Simulation summary

MACE-MPA-0+D3(BJ) (machine-learned potential) gives Hf2TiSiC4 in P3m1 (remark: doubtful: it relaxed to a cell whose proportions differ from the given one's by over 8%) a unit cell volume (Z = 1) of 106.6 Å³.